First-principles data

We ran r2SCAN on tetragonal Ir$_{6}$NbTa (space group P4/mmm, No. 123) and found that its cell volume V is 118.6 Å³ and its number of formula units Z is 1.
We ran HSE06 on orthorhombic KLiO (space group Cmce, No. 64) and found that its unit-cell volume is 353.8 Å³ and its number of atoms in the cell is 24.
When WMoS2Se2 (space group Pm) is calculated with MACE-MPA-0+D3(BJ) (machine-learned potential), the volume of the unit cell (12 atoms) is 230.0 Å³.
We ran WC on hexagonal In$_{3}$Zr$_{4}$ (space group P6/mmm, No. 191) and found that its unit cell volume (Z = 1) is 152.2 Å³ and its volume per atom is 21.75 Å³.